When Tl2NaSmCl6 (thallium sodium samarium chloride) in No. 225 is calculated with SCAN+rVV10, the density of states N(E) averaged over approximately EF ± 0.2 eV is 0.895 states/eV per atom, the electron spin polarization in an energy window around EF is 100 % and the largest single-site spin moment (m_max) is 5.058 μ_B. When NpRh2Ge2 (neptunium rhodium germanide) in No. 139 is calculated with r2SCAN, the density of states N(E) averaged over approximately EF ± 0.2 eV is 0.500 states/eV per atom, the electron spin polarization in an energy window around EF is 17.77 % and the largest single-site spin moment (m_max) is 3.959 μ_B. When D019 Ti3Sn in P63/mmc (+2% biaxial strain in the (0001) plane) is calculated with PBEsol (remark: doubtful: the average over energy may be far from the value at the Fermi level itself, and can even change the other way), the density of states N(E) averaged over approximately EF ± 0.2 eV is 1.126 states/eV per atom. When NbPd intermetallic in No. 123 is calculated with AM05, the density of states N(E) averaged over approximately EF ± 0.2 eV is 0.753 states/eV per atom and the avg. Fermi velocity vF is 5.257 10⁵ m/s. When Ti3MoCu2 intermetallic in No. 164 is calculated with revTPSS, the density of states N(E) averaged over approximately EF ± 0.2 eV is 1.105 states/eV per atom. When Ta3MoSi2C2 in No. 156 is calculated with HSE06, the density of states N(E) averaged over approximately EF ± 0.2 eV is 0.238 states/eV per atom. We ran rVV10 on UNI in No. 129 (remark: doubtful) and found that its density of states N(E) averaged over approximately EF ± 0.2 eV is 1.198 states/eV per atom, its electron spin polarization in an energy window around EF is 100 % and its largest single-site spin moment (m_max) is 1.594 μ_B. When Ga3AlNAs3 in No. 25 is calculated with HSE06, the density of states N(E) averaged over approximately EF ± 0.2 eV is 0.014 states/eV per atom. When ScMnGe (scandium manganese germanide) in No. 189 is calculated with PBEsol, the density of states N(E) averaged over approximately EF ± 0.2 eV is 0.525 states/eV per atom, the electron spin polarization in an energy window around EF is -22.55 % and the largest single-site spin moment (m_max) is 2.271 μ_B. When Zr2Ti3VO2 (zirconium titanium vanadium oxide) in No. 44 (-3.6% uniaxial strain along [010], other dimensions held) is calculated with MGGAC, the density of states N(E) averaged over approximately EF ± 0.2 eV is 0.544 states/eV per atom. We ran HSE06 on Au2SnSb2 (gold tin antimonide) in No. 166 (-3% biaxial strain in the (0001) plane) and found that its density of states N(E) averaged over approximately EF ± 0.2 eV is 0.419 states/eV per atom, its strain-induced change in total energy is 7.854 meV atom⁻¹ and its mean in-plane normal stress in the tension-positive convention is -1.558 GPa. When UAgGa intermetallic in No. 194 is calculated with HSE06, the density of states N(E) averaged over approximately EF ± 0.2 eV is 0.325 states/eV per atom, the electron spin polarization in an energy window around EF is -1.69 % and the largest single-site spin moment (m_max) is 2.505 μ_B. When AgY4Ga3 intermetallic in No. 123 is calculated with MGGAC, the density of states N(E) averaged over approximately EF ± 0.2 eV is 0.479 states/eV per atom. When PuRh2 intermetallic in No. 227 is calculated with r2SCAN, the density of states N(E) averaged over approximately EF ± 0.2 eV is 2.376 states/eV per atom, the electron spin polarization in an energy window around EF is 83.49 % and the largest single-site spin moment (m_max) is 5.286 μ_B. When a (110)-oriented surface of Au2AgZn intermetallic in No. 123 (8.3 Å film) is calculated with HSE06 (remark: doubtful), the density of states N(E) averaged over approximately EF ± 0.2 eV is 0.251 states/eV per atom. When AuNiSn intermetallic in No. 189 (-0.8% biaxial strain in the (11-20) plane) is calculated with MS-PBEl, the density of states N(E) averaged over approximately EF ± 0.2 eV is 0.536 states/eV per atom.